formula	symmetry	case	theory	remark	result
Pnma NiSi(011) on Pnnm RuAs2(010)	-	-	r2SCAN+rVV10 with HSE06 band edges	this method failed a lab check: a barrier's change between two metals on one substrate	barrier height Φ<sub>Bn</sub> 0.02 eV; barrier height Φ<sub>Bp</sub> 0.98 eV
Ra2PuTiO6	Fm-3m	-	DFT (r2SCAN)	-	E<sub>hull</sub> 30 meV per atom; energy of cohesion 6.07 eV atom⁻¹; crystallographic density D<sub>x</sub> 9.24 g/cm^3; formation energy with SOC -3.298 eV atom⁻¹
tetragonal BaSe<sub>4</sub>TiZn	P4/nbm, no. 125	-	r2SCAN+rVV10	-	lattice vibrational free energy at 50 K 27 meV per atom; lattice vibrational free energy at 100 K 21 meV per atom; lattice vibrational free energy at 200 K -3 meV per atom; lattice vibrational free energy at 298 K -38 meV per atom; lattice vibrational free energy at 600 K -189 meV per atom; lattice vibrational free energy at 1000 K -449 meV per atom
cubic CdF<sub>2</sub>(111) covered by cubic TbMg(100), coincidence cell 3	-	-	r2SCAN+rVV10	this method failed a lab check: work of separation	work of separation W<sub>sep</sub> 3.10 J m⁻²
Ba2YGaS5	Cmc21	-	r2SCAN and r2SCAN+rVV10	-	max. EO coefficient r<sub>ij</sub> 2.23 pm/V; maximum n³r 24.7 pm/V; max. EO figure of merit n³r/ε<sub>r</sub> (ε<sub>r</sub> parallel to the field) 2.17 pm/V
tetragonal Pd<sub>8</sub>Te	I4/mmm, no. 139	-	DFT (r2SCAN)	-	formation energy from the elements -0.13 eV atom⁻¹
Mo(110) on LaOBr(001) (matlockite structure)	-	-	r2SCAN+rVV10	this method failed a lab check: a work of adhesion's change between two substrates	work of separation W<sub>sep</sub> 0.62 J m⁻²; work of adhesion W<sub>ad</sub> (at most 2γ_metal) 0.62 J m⁻²; contact angle 145 deg
tetragonal AlGePd<sub>6</sub>	P4/mmm, no. 123	-	DFT (r2SCAN)	-	plasma energy ħω_p 3.99 eV; rms band velocity at the Fermi level 3.63 ×10⁵ m/s; ρλ 12.8 ×10⁻¹⁶ Ω m²; smallest intraband plasma frequency 3.95 eV; largest intraband plasma frequency 4.06 eV; electrical resistivity times electron mean free path (ρ·λ) for transport along the best axis 12.0 ×10⁻¹⁶ Ω m²
rhombohedral tin disulfide (SnS<sub>2</sub>)	R-3m, no. 166	sulfur on the tin site, site 3a at 0 0 0	r2SCAN+rVV10 with HSE06 band edges	-	number of unpaired electrons (q = +2) 0.00; number of unpaired electrons (q = +1) 1; number of unpaired electrons (q = 0) 0.00
monoclinic Al<sub>3</sub>N<sub>4</sub>Y (31-3)	Cm, no. 8	-	DFT (r2SCAN)	-	surface energy 1.32 J m⁻²
tetragonal LaNaOSe	P4/nmm, no. 129	-	DFT-PBEsol	-	lowest optical-branch frequency at the BZ center (negative for an imaginary mode) 57.49 cm^-1; relative permittivity ε<sub>r</sub> (electronic contribution, averaged over directions) 5.527; direction-averaged n(0) 2.351; birefringence (n<sub>e</sub> − n<sub>o</sub>) -0.113
Be4Te3Se	Amm2	-	GFN1-xTB (tight binding)	-	V/N 21.5 A^3/atom
trigonal Se<sub>2</sub>Sn<sub>3</sub>Te<sub>4</sub>	P-3m1, no. 164	-	rVV10	-	crystallographic density D<sub>x</sub> 6.213 g/cm^3; mean nearest-neighbour distance 3.027 Å; cell length a 4.322 Å; lattice constant c 16.93 Å; mean distance d<sub>avg</sub> of the 6 nearest atoms from the Sn site 3.035 Å
La<sub>0.5</sub>Bi<sub>0.5</sub>ScO<sub>3</sub>/SrZr<sub>0.25</sub>Sn<sub>0.75</sub>O<sub>3</sub> on a (001) BaSnO<sub>3</sub> substrate	-	-	a dielectric-dependent hybrid+SOC	-	valence band offset of the first layer with respect to the second layer 1.146 eV; calculated energy gap of the first layer 3.858 eV; calculated energy gap of the second layer 5.075 eV
Ni gate electrode on a-SiO<sub>2</sub>	-	-	DFT (r2SCAN)	a learned potential made the glass	effective workfunction Φ<sub>eff</sub> 4.533 eV; Φ<sub>m</sub> of the separated electrode 4.508 eV; work per unit area to separate the interface without relaxation 0.875 J m⁻²
orthorhombic OSTi	P2<sub>1</sub>2<sub>1</sub>2, no. 18	-	HISS	-	calculated E<sub>g</sub> (direct) 1.672 eV